Calculated properties

WC run on Ga2NaKO4 (space group C2/m, No. 12) finished: unit-cell volume = 183.5 Å³, number of formula units Z = 2
HSE06+D3(BJ) run on TaS2 (space group R-3m, No. 166) finished: cell volume V (hexagonal axes, Z = 6) = 327.6 Å³, volume per atom = 18.20 Å³
DFT-PBEsol run on C3Si5 (space group Cmm2, No. 35) finished: conventional cell volume (16 atoms) = 195.9 Å³, volume per atom = 12.24 Å³
DFT (r2SCAN) run on WHfO4 (space group P4/mmm, No. 123) finished: conventional cell volume = 61.61 Å³, number of formula units Z = 1
hybrid DFT (HSE06) run on Mo8InLa15O48 (space group Cm, No. 8) finished: unit-cell volume (144 atoms) = 2316 Å³
DFT (r2SCAN) run on Ag2Ga5Al (space group I4/mmm) finished: unit cell volume (16 atoms) = 277.1 Å³
hybrid DFT (HSE06) run on Cu2Ga2GeSiS8 (space group P1) finished: cell volume V (14 atoms) = 289.1 Å³
DFT (r2SCAN) run on Zn3Ir3U3H2 (space group P-62m, No. 189) finished: volume of the conventional unit cell (11 atoms) = 179.4 Å³
DFT (r2SCAN) run on cryolite-type CuNa3F6 finished: unit-cell volume (Z = 2) = 238.8 Å³
DFT (r2SCAN) run on Sr2Mn2As2O (space group Pccm) finished: conventional cell volume = 321.3 Å³, number of atoms in the cell = 14
PET-OMat-S (machine-learned potential) run on ZrTiFe2H2 (space group C2/m) finished: volume of the conventional unit cell = 250.1 Å³, number of formula units Z = 4, volume per atom = 10.42 Å³
r2SCAN+rVV10 run on LiOH (space group P4/nmm) finished: volume of the conventional unit cell = 51.00 Å³, number of formula units Z = 2, volume per atom = 8.500 Å³